Calculated properties

Y₄PtSe₂S (P2/m) by DFT (r2SCAN) -> CIELAB lightness L* 58, CIE 1976 a* coordinate -2, b* coordinate in CIELAB colour space 2, C* value in CIELAB color space 2
intermetallic Nb₂Pt (I4/mcm), P = 12 GPa by AM05 -> density of states within about 0.2 eV of the Fermi energy 0.933 states/eV per atom
LaCu₂GaSi (lanthanum copper gallium silicide) (P4/nmm) by DFT (r2SCAN) -> superconducting gap parameter Δ 0.051 meV, London penetration depth λL 46 nm, coherence length ξ 1900 nm, phonon-enhanced Sommerfeld coefficient 7.0 mJ/(K² mol of formula units), total density of states at EF (spin up + spin down) 0.42 per eV per atom, ħω_p 5.1 eV
ordered aeschynite-type YFeWO₆ by r²SCAN+U -> formation energy -2.64 eV per atom
chalcopyrite CdSnAs₂, vanadium at the Sn position, defect formation energy minimized over growth conditions by r²SCAN+rVV10 with HSE06 band edges -> energy of defect formation with the Fermi level at the gap centre 1.35 eV
schafarzikite-type ZnSb₂O₄, native Zn interstitial (Znᵢ), defect formation energy minimized over growth conditions by r²SCAN with HSE06 band edges (remark: further charges may be stable) -> formation energy in the +2 charge state with the Fermi level at the valence band maximum -0.82 eV, formation energy in the +1 charge state with the Fermi level at the valence band maximum 1.35 eV, formation energy in the 0 charge state with the Fermi level at the valence band maximum 3.23 eV
Mg3CdO4 (Pmmm), +1.5% uniaxial strain along [100] by DFT-PBEsol -> theoretical band gap 1.75 eV
Hf₃Ir₃GaGe₂ (hafnium iridium gallium germanide) (P6̄2m) by DFT (r2SCAN) -> Im ε_inter at ħω = 3 eV 18, Im ε_inter at ħω = 5 eV 11